Q: What does r2SCAN with HSE06 band edges give for interstitial O in fergusonite LuNbO4 (space group C2/c)?
A: The zero-phonon line for electron capture in charge state -1 is 2.48 eV, the lattice reorganization energy λ (e⁻ capture, initial q = -1) is 1.06 eV, the average phonon energy for electron capture in charge state -1 is 60 meV, the lower bound on the electron–phonon coupling strength (Huang–Rhys S) for electron capture at defect charge -1 is 17.8, the classical activation energy for non-radiative electron capture by a centre of charge -1 is 0.48 eV and the emission peak energy for radiative electron capture in charge state -1 is 1.42 eV.

Task: estimate the r2SCAN with HSE06 band edges result for cobalt at the magnesium position in monoclinic ordered Mg0.125Zn0.875O (space group Cm, no. 8).
Answer: zero-phonon line for hole capture in charge state 0 1.52 eV, lattice reorganization energy λ (h⁺ capture, initial q = 0) 0.65 eV, average phonon energy for hole capture in charge state 0 59 meV, Huang–Rhys factor S (lower bound, hole capture, q = 0) 11.0, classical barrier for nonradiative hole capture in charge state 0 0.29 eV and emission maximum assuming radiative hole capture by a center of charge 0 0.87 eV

Q: What does r2SCAN with HSE06 band edges give for a sulfur vacancy defect in triclinic Bi3In4S10 (space group P-1, no. 2) (atomic position 2i: 0.37, 0.52, 0.9) (remark: further charges may be stable)?
A: The zero-phonon line for hole capture in charge state +3 is 0.82 eV, the lattice reorganization energy λ (h⁺ capture, initial q = +3) is 0.88 eV, the average phonon energy for hole capture in charge state +3 is 12 meV, the Huang–Rhys factor S (lower bound, hole capture, q = +3) is 73.0 and the classical barrier for nonradiative hole capture in charge state +3 is 0.00 eV.

Task: estimate the r2SCAN with HSE06 band edges result for Mg on Sm's site in BaSm2PtO5 (space group P4/mbm) (remark: further charges may be stable).
Answer: zero-phonon line for electron capture in charge state 0 3.26 eV, lattice reorganization energy λ (e⁻ capture, initial q = 0) 0.75 eV, average phonon energy for electron capture in charge state 0 71 meV, lower bound on the electron–phonon coupling strength (Huang–Rhys S) for electron capture at defect charge 0 10.5, classical activation energy for non-radiative electron capture by a centre of charge 0 2.11 eV and emission peak energy for radiative electron capture in charge state 0 2.51 eV

Task: estimate the r2SCAN with HSE06 band edges result for silicon at the nitrogen position in hexagonal magnesium imide (space group P6/m, no. 175) (6k position, fractional coordinates 0.08, 0.35, 0.5) (remark: further charges may be stable).
Answer: zero-phonon line for hole capture in charge state -1 2.85 eV, lattice reorganization energy λ (h⁺ capture, initial q = -1) 0.85 eV, average phonon energy for hole capture in charge state -1 67 meV, Huang–Rhys factor S (lower bound, hole capture, q = -1) 12.6 and emission maximum assuming radiative hole capture by a center of charge -1 2.00 eV

Q: What does r2SCAN with HSE06 band edges give for hydrogen at an interstitial site in monoclinic Cu2In2TeS3 (space group C2, no. 5) (remark: further charges may be stable)?
A: The zero-phonon line for hole capture in charge state -1 is 0.83 eV, the lattice reorganization energy λ (h⁺ capture, initial q = -1) is 0.15 eV and the emission maximum assuming radiative hole capture by a center of charge -1 is 0.68 eV.

Q: What does r2SCAN+rVV10 with HSE06 band edges give for F on Te's site in Zn2TeSe (space group P-4m2)?
A: The zero-phonon line for electron capture in charge state 0 is 1.18 eV, the average phonon energy for electron capture in charge state 0 is 13 meV and the classical activation energy for non-radiative electron capture by a centre of charge 0 is 0.00 eV.

Task: estimate the r2SCAN+rVV10 with HSE06 band edges result for a chlorine vacancy defect in trigonal TbAl3Cl12 (space group P3112, no. 151) (crystallographic site 6c, frac. coords. [0.01, 0.18, 0.51]).
Answer: zero-phonon line for hole capture in charge state 0 3.59 eV, lattice reorganization energy λ (h⁺ capture, initial q = 0) 1.70 eV, emission maximum assuming radiative hole capture by a center of charge 0 1.89 eV and emission linewidth at 300 K for hole capture by the 0 charge state 0.73 eV

Q: What does r2SCAN with HSE06 band edges give for fluorine at the oxygen position in 2H-barium nickelate (remark: further charges may be stable)?
A: The zero-phonon line for hole capture in charge state 0 is 1.79 eV, the lattice reorganization energy λ (h⁺ capture, initial q = 0) is 0.88 eV, the average phonon energy for hole capture in charge state 0 is 45 meV, the Huang–Rhys factor S (lower bound, hole capture, q = 0) is 19.4, the classical barrier for nonradiative hole capture in charge state 0 is 0.24 eV and the emission maximum assuming radiative hole capture by a center of charge 0 is 0.91 eV.

Task: estimate the r2SCAN with HSE06 band edges result for a germanium vacancy defect in orthorhombic ordered Sr0.5Ca1.5Ge (space group Pmc21, no. 26) (2a (0, 0.36, 0.76)) (remark: further charges may be stable).
Answer: zero-phonon line for hole capture in charge state +1 0.48 eV, lattice reorganization energy λ (h⁺ capture, initial q = +1) 0.16 eV, average phonon energy for hole capture in charge state +1 21 meV, Huang–Rhys factor S (lower bound, hole capture, q = +1) 7.8, classical barrier for nonradiative hole capture in charge state +1 0.16 eV and emission maximum assuming radiative hole capture by a center of charge +1 0.32 eV

Task: estimate the r2SCAN+rVV10 with HSE06 band edges result for an arsenic self-interstitial in monoclinic SbAs3Se6 (space group P21/m, no. 11) (remark: further charges may be stable).
Answer: zero-phonon line for hole capture in charge state +2 0.69 eV, lattice reorganization energy λ (h⁺ capture, initial q = +2) 0.50 eV, average phonon energy for hole capture in charge state +2 11 meV, Huang–Rhys factor S (lower bound, hole capture, q = +2) 45.8 and classical barrier for nonradiative hole capture in charge state +2 0.02 eV

Task: estimate the r2SCAN with HSE06 band edges result for nitrogen at the sulfur position in cubic ordered Cd0.25Zn0.75S (space group P-43m, no. 215) (remark: further charges may be stable).
Answer: zero-phonon line for electron capture in charge state 0 2.35 eV, lattice reorganization energy λ (e⁻ capture, initial q = 0) 0.45 eV, average phonon energy for electron capture in charge state 0 34 meV, lower bound on the electron–phonon coupling strength (Huang–Rhys S) for electron capture at defect charge 0 13.2, classical activation energy for non-radiative electron capture by a centre of charge 0 2.01 eV and emission peak energy for radiative electron capture in charge state 0 1.90 eV